Calculations on the gallium aluminum antimonide Ga2Al3Sb5 [I-4m2, no. 119] with r2SCAN+SOC yield a cell volume of 584.4 Å³ and a number of formula units Z of 2. Calculations on TiNiSi [F-43m] with PBE yield a cell volume of 173.5 Å³ and a number of formula units Z of 4. Calculations on the hafnium tungsten silicide HfWSi4 [C2/m, no. 12] with LDA yield a cell volume (12 atoms) of 171.9 Å³. With PET-OMat-S+D3(BJ) (machine-learned potential), we obtain for Si6GeSn5 [P3m1, no. 156] a cell volume (12 atoms) of 314.6 Å³ and a volume per atom of 26.22 Å³. With PET-OMat-S (machine-learned potential), we obtain for WSiC2 [P3m1, no. 156] a cell volume of 140.2 Å³ and a number of formula units Z of 3. With PBEsol, we obtain for MgAgPdZn intermetallic [F-43m, no. 216] a cell volume of 245.0 Å³ and a number of atoms in the cell of 16. With GFN1-xTB (tight binding), we obtain for the niobium titanium oxide NbTi3O8 [C2/m, no. 12] a cell volume of 226.6 Å³ and a number of atoms in the cell of 24. Calculations on Ir2Ni intermetallic [Cmcm, no. 63] with r2SCAN yield a cell volume (Z = 4) of 157.0 Å³.